With r2SCAN meta-GGA, we obtain for In2AlP3 in Cm a conventional cell volume of 571.7 Å³ and a number of formula units Z of 4.
Calculations on Ni4TiSnO8 in F-43m with r2SCAN meta-GGA (remark: not the ground state) yield a conventional cell volume of 597.9 Å³ and a number of atoms in the cell of 56.
With DFT (PBEsol), we obtain for NiAl2 in I4/mmm a conventional cell volume of 78.88 Å³ and a number of formula units Z of 2.
Calculations on ZnHg4SSeTe3 in Cm with Stillinger-Weber (force field) yield a conventional cell volume of 586.9 Å³, a number of atoms in the cell of 20 and a volume per atom of 29.35 Å³.
Calculations on ZrNb2Mn in P4/mmm with vdW-DF2 yield a conventional cell volume of 73.88 Å³ and a number of atoms in the cell of 4.
Calculations on TiNb2Ir4Al in R-3m with PET-OMat-S (machine-learned potential) yield a conventional cell volume (hexagonal axes, 24 atoms) of 377.8 Å³.
With PET-OMat-S (machine-learned potential), we obtain for C40 chromium disilicide a conventional cell volume of 106.9 Å³ and a number of atoms in the cell of 9.
With r2SCAN+rVV10, we obtain for Sn2H2Cl4 in P21/c a conventional cell volume (16 atoms) of 393.4 Å³.
Calculations on CsCl-type cesium iodide in Pm-3m with PET-OMAD-S (machine-learned potential) yield a conventional cell volume (Z = 1) of 91.25 Å³.
Calculations on Y10AuP5S4 in P4/mmm with r2SCAN meta-GGA yield a conventional cell volume (20 atoms) of 448.8 Å³.
Calculations on Na2HgSiSSe3 in Cm with PET-OMAD-S (machine-learned potential) yield a conventional cell volume of 394.6 Å³ and a number of atoms in the cell of 16.
With r2SCAN meta-GGA, we obtain for HgBe5I12 in I222 a conventional cell volume (Z = 2) of 1429 Å³.
With DFT (PBEsol), we obtain for TaWO4 in I41md a conventional cell volume (24 atoms) of 273.7 Å³.
Calculations on Cu2GeSe3 in Cc with HSE06 hybrid DFT yield a conventional cell volume of 524.4 Å³ and a number of atoms in the cell of 24.
With DFT (PBE), we obtain for Y2Sc3Al3N8 in Pmm2 a conventional cell volume of 181.7 Å³ and a number of formula units Z of 1.
With r2SCAN meta-GGA, we obtain for Cs2NbVSe6 in Cm a conventional cell volume of 611.4 Å³, a number of formula units Z of 2 and a volume per atom of 30.57 Å³.
With PET-OMat-S (machine-learned potential), we obtain for Ta3Si2 in P4/mbm a conventional cell volume of 158.5 Å³ and a number of atoms in the cell of 10.
Calculations on DyIrGe2 in Immm with r2SCAN+rVV10 yield a conventional cell volume of 596.5 Å³, a number of atoms in the cell of 32 and a volume per atom of 18.64 Å³.
With r2SCAN+U+rVV10, we obtain for GeW2O7 in P1 a conventional cell volume of 216.4 Å³ and a number of formula units Z of 2.
Calculations on MoP2 (molybdenum diphosphide) in Cmc21 with HSE06 hybrid DFT yield a conventional cell volume (Z = 4) of 172.7 Å³ and a volume per atom of 14.39 Å³.
With r2SCANh, we obtain for NaAgMnTe2 in Fdd2 a conventional cell volume (40 atoms) of 1223 Å³.
Calculations on In3P2As in C222 with DFT (PBE) yield a conventional cell volume (Z = 4) of 654.5 Å³.
Calculations on SnMo2S2Se4 in P3m1 with r2SCAN+rVV10 yield a conventional cell volume (9 atoms) of 193.0 Å³.
With r2SCAN meta-GGA, we obtain for ScMgIn in P3m1 a conventional cell volume (Z = 2) of 132.8 Å³.